1. ordered Hg0.25Cd0.75Te(114) slab (space group P-4m2, tetragonal), top layer HgCd3Te4, then HgCd3Te4, from the bulk band edges: HSE06 surface ionization energy 5.6 eV
2. HfK2Te3(10-1) slab (space group C2/m, monoclinic): r2SCAN+rVV10 surface ionization energy 4.7 eV
3. ZnSr2TeO6(110) slab (space group C2/m, monoclinic), top layer half a plane of Zn, then O, from the bulk band edges: HSE06 surface ionization energy 6.2 eV
4. ordered Cd0.25Zn0.75Se(210) slab (space group P-43m, cubic), top layer Cd (out of CdZn), then Se, half a plane of Zn and Se, from the bulk band edges: r2SCAN surface ionization energy 5.4 eV
5. AlICl2(001) slab (space group C2/m, monoclinic): r2SCAN+rVV10 surface ionization energy 7.2 eV
6. ZnGd2O4(100) slab (space group C2/m, monoclinic), top layer O, then O and Gd, from the bulk band edges: r2SCAN surface ionization energy 6.3 eV
7. LaTlS2(0001) slab (space group R-3m, rhombohedral): r2SCAN surface ionization energy 4.8 eV
8. CuCs5Sb2(11-20) slab (space group R-3m, rhombohedral), 9.5 Å film: PBEsol surface ionization energy 2.2 eV
9. AlLaBaO4(011) slab (space group P212121, orthorhombic), top layer half a plane of O, then O, from the bulk band edges: HSE06 surface ionization energy 5.7 eV
10. CoC2O4·2H2O(20-1) slab (space group C2/c, monoclinic), top layer 2 H, then O, from the bulk band edges: r2SCAN+U+rVV10 surface ionization energy 5.6 eV
11. Sc2TeSe2 (space group Immm), (011) surface: r2SCAN surface ionization energy 5.8 eV
12. Sc2PbS4(100) slab (space group Pnma, orthorhombic): r2SCAN surface ionization energy 5.5 eV
13. HfCu4Te4(112) slab (space group I-42m, tetragonal), top layer Cu, then 2 Cu, Cu and 3 Te, from the bulk band edges: r2SCAN+rVV10 surface ionization energy 5.0 eV
14. Cd2ZnSSe2 (space group P3m1), (11-20) surface, 8.3 Å film: r2SCAN surface ionization energy 6.1 eV
15. Bi2Si2O7(10-2) slab (space group P21/c, monoclinic): r2SCAN surface ionization energy 5.8 eV
16. La2BaTe4(001) slab (space group Cmcm, orthorhombic), top layer half a plane of BaTe, then Te, from the bulk band edges: r2SCAN+rVV10 surface ionization energy 5.3 eV
17. Sc2O2Te (space group P63/mmc), (10-10) surface: r2SCAN+rVV10 surface ionization energy 4.3 eV
18. Ga2Zn3CdAg2S8(001) slab (space group P1, triclinic), top layer S, then CdZn, from the bulk band edges: HSE06 surface ionization energy 6.6 eV
19. B1 NaH(001) slab, 9.6 Å film: PBEsol surface ionization energy 4.1 eV
20. NiRb2Cl5(100) slab (space group I4mm, tetragonal), 14.1 Å film: vdW-DF2 surface ionization energy 6.7 eV
21. AlScY2O6(11-20) slab (space group R-3, rhombohedral), 8.2 Å film: r2SCAN surface ionization energy 6.3 eV
22. MoW11O36(001) slab (space group Pmmm, orthorhombic), top layer half a plane of O, then MoO, from the bulk band edges: r2SCAN surface ionization energy 8.1 eV
23. V2SrO6(100) slab (space group C2/c, monoclinic), top layer half a plane of O, then O, V, half a plane of O and Sr, from the bulk band edges: r2SCAN surface ionization energy 8.8 eV
24. Ta3LaO9(100) slab (space group Pnma, orthorhombic), top layer Ta2O3, then O, from the bulk band edges: HSE06 surface ionization energy 6.7 eV